formula; symmetry; method; adsorption energy of whole N2 in RPBE [eV]
AlOsLu(101) surface; Pnma, no. 62; RPBE; -0.85
Mn3Mo3B4(122) surface; Amm2, no. 38; RPBE; -0.27